DFT results

| Formula | Symmetry | Theory | Volume of the conventional unit cell (Z = 4) [Å³] |
|---|---|---|---|
| Au2PS2 | C2/m | r2SCAN+rVV10 | 438.6 |